DFT results

Formula & Symmetry & Case & Theory & Remark & Surface formation energy [J/m²] \\
\hline
Sr2Mg2CuAs3 & P63/mmc & (10-12) surface & r2SCAN+rVV10 & - & 1.0 \\
Er5Au2Bi & I4/mcm & (101) surface, ending in half a plane of Er over Er and Au & DFT (r2SCAN) & - & 1.2 \\
Ni$_2$TiO$_4$ & Fd$\bar{3}$m, #227 & (3 1 0) facet & DFT (r2SCAN) & - & 1.8 \\
TiMo & Pmmn, #59 & (1 0 0) facet, 8.9 Å thick film & EAM (force field) & - & 1.7 \\
Zr$_3$Ag$_5$ & P4/mmm, #123 & (1 1 0) facet, 9.4 Å thick film & DFT-PBEsol & - & 1.4 \\
Ca$_4$Ag$_2$ZnGa & R$\bar{3}$m, #166 & (11$\bar{2}$0) facet, 10.3 Å thick film & MACE-MPA-0 (machine-learned potential) & - & 0.6 \\
WB$_4$ & P6$_3$/mmc, #194 & (10$\bar{1}$0) facet, 5.1 Å thick film & r2SCAN+SOC & doubtful: it includes the strain energy of another functional's geometry & 2.8 \\
CaZn$_2$Bi$_2$ & P$\bar{3}$m1, #164 & (10$\bar{1}$1) facet, 10.4 Å thick film & DFT (LDA) & doubtful: it includes the strain energy of another functional's geometry & 0.4 \\
Cr$_3$BO$_6$ & Pnma, #62 & (1 1 1) facet & DFT (r2SCAN) & may be polar & 1.8 \\
Sc$_4$AgZn & P4/mmm, #123 & (1 1 0) facet, 4.6 Å thick film & DFT (r2SCAN) & - & 1.1 \\
Cu$_3$Ti$_2$TaO$_8$ & P2/m, #10 & (1 2 $\bar{1}$) facet & DFT (r2SCAN) & - & 0.7 \\
Rb$_2$AlF$_5$ & P4/mmm, #123 & (1 0 0) facet & r2SCAN+rVV10 & may be polar & 1.3 \\
Mn2Cr5SbO12 & P-1 & (001) surface & r2SCAN+U & - & 1.4 \\
Gd$_2$AgZn & P4/mmm, #123 & (1 1 0) facet, 10.1 Å thick film & hybrid DFT (HSE06) & doubtful: it includes the strain energy of another functional's geometry & 1.0 \\
Sr$_2$AgGa & Amm2, #38 & (0 1 0) facet, 9.1 Å thick film & r2SCAN+SOC & doubtful: it includes the strain energy of another functional's geometry & 0.6 \\
UNCl & P4/nmm, #129 & (0 0 1) facet, outermost layer Cl, subsurface U & DFT (r2SCAN) & - & 0.2 \\